Simulation summary

We ran r2SCAN on Ga1 Mo1 Ti3 [#12] and found that its magnetic moment is 0.0 μB per atom. When Ni3 Pt13 [#38] is calculated with r2SCAN, the magnetic moment is 0.4 μB per atom. When Eu1 F7 Hf1 [#4] is calculated with r2SCAN+rVV10 (remark: the magnetic order is undecided), the magnetic moment is 0.7 μB per atom. When As2 Ba1 Mn1 [#139] (pressure: 1.5 GPa) is calculated with GAM, the magnetic moment is 0.0 μB per atom.